First-principles data

At the CHGNet 0.3.0+D3(BJ) (machine-learned potential) level, 4H-SnSe₂ (space group P6₃mc) shows a unit cell volume (6 atoms) of 147.6 Å³ and a volume per atom of 24.60 Å³.
According to r2SCAN, CsSiH₃ (space group R3m) has a unit-cell volume (hexagonal axes) of 360.0 Å³ and a number of atoms in the cell of 15.
According to SevenNet-0 (machine-learned potential), B₆N₅As (space group Pmm2) has a volume of the unit cell of 83.47 Å³ and a number of atoms in the cell of 12.
According to r2SCAN+D3(BJ), Sn2GeSe6 (space group C2/m) has a volume of the unit cell (Z = 2) of 454.5 Å³.
According to r2SCAN, Li2AgIn (space group F-43m) has a conventional cell volume of 280.2 Å³ and a number of atoms in the cell of 16.
According to PBE, AlScN₂ (space group P4/mmm) has a cell volume of 40.73 Å³ and a number of formula units Z of 1.
According to LDA, SnSiC2 (space group P-4m2) has a volume of the conventional unit cell (4 atoms) of 50.71 Å³.
According to PBE, ZrBaO₂ (space group R3m) has a volume of the unit cell (hexagonal axes) of 252.0 Å³ and a number of formula units Z of 3.
At the HSE06 level, Nb3B4 (space group Immm) shows a cell volume V of 144.5 Å³ and a number of atoms in the cell of 14.
At the PBEsol level, Cu₅Pt (space group P2/m) shows a unit cell volume (Z = 1) of 72.48 Å³.
At the rigid-ion Morse (force field) level, Ruddlesden-Popper TiSr₂O₄ (space group I4/mmm) shows a unit-cell volume (Z = 2) of 193.8 Å³.
According to r2SCAN, 3R-CuLaO₂ has a unit-cell volume (hexagonal axes, Z = 3) of 219.0 Å³ and a volume per atom of 18.25 Å³.
According to r2SCAN, AgRu₄Nb₃ (space group I4/mmm) has a volume of the conventional unit cell (16 atoms) of 250.1 Å³ and a volume per atom of 15.63 Å³.
According to PBEsol, Au₃V (space group Pm3̄m) has a unit-cell volume of 66.29 Å³, a number of formula units Z of 1 and a volume per atom of 16.57 Å³.
According to r2SCAN, Re₃Na₅O₁₂ (space group R3̄) has a unit-cell volume (hexagonal axes) of 696.0 Å³, a number of atoms in the cell of 60 and a volume per atom of 11.60 Å³.
At the r2SCAN level, Ta₂La₂O₅Se₂ (space group I4/mmm) shows a volume of the unit cell (22 atoms) of 390.4 Å³.
At the r2SCAN level, AgAuPd (space group I4mm) shows a volume of the unit cell (6 atoms) of 98.79 Å³.
At the PBEsol level, Hg₂SnMgS₄ (space group I4̄2m) shows a volume of the conventional unit cell (Z = 2) of 420.2 Å³.
According to r2SCAN+U+rVV10, Co₈Mg₃LiCsSi₁₆O₄₀F₈ (space group C2) has a unit cell volume (Z = 2) of 1960 Å³ and a volume per atom of 12.73 Å³.
At the PET-MAD-S 1.6 (machine-learned potential) level, Zn₄AuCdSr₂ (space group Pm) shows a unit cell volume of 176.0 Å³ and a number of formula units Z of 1.
According to HSE06, scheelite-type VYO₄ (space group I4₁/a) has a unit cell volume (Z = 4) of 282.0 Å³.
According to r2SCAN+rVV10, AlScY₆N₈ (space group P2/m) has a cell volume of 214.6 Å³, a number of atoms in the cell of 16 and a volume per atom of 13.41 Å³.
At the PBEsol level, GeSi2O6 (space group C2) shows a conventional cell volume (Z = 2) of 235.5 Å³.
At the PBE+D3(BJ) level, Al2B4N5Sb (space group P-3m1) shows a cell volume V (Z = 1) of 146.8 Å³.
At the r2SCAN level, InAuSr₂ (space group P2₁/m) shows a unit cell volume (Z = 2) of 264.3 Å³.
At the r2SCAN-L level, Sr2Ru4Si3Ge (space group Amm2) shows a conventional cell volume of 373.9 Å³ and a number of formula units Z of 2.
At the r2SCAN+rVV10 level, Hg₂CaCs₃Cl₉ (space group P3̄m1) shows a unit cell volume (Z = 1) of 449.2 Å³.
At the revTPSS level, Al₄Fe₅Si (space group P4/mmm) shows a conventional cell volume (10 atoms) of 112.0 Å³ and a volume per atom of 11.20 Å³.
At the MACE-MPA-0 (machine-learned potential) level, HfAl₂PbO₆ (space group R32) shows a volume of the unit cell (hexagonal axes) of 325.9 Å³ and a number of formula units Z of 3.
At the SevenNet-0 (machine-learned potential) level, Ru₇Co (space group Fm3̄m) shows a unit cell volume of 437.1 Å³ and a number of formula units Z of 4.
According to MACE-MPA-0 (machine-learned potential), W₂Ta (space group Fd3̄m) has a unit-cell volume (24 atoms) of 417.1 Å³.
According to optPBE-vdW, AlPt₃ (space group Fm3̄m) has a unit cell volume of 250.5 Å³ and a number of atoms in the cell of 16.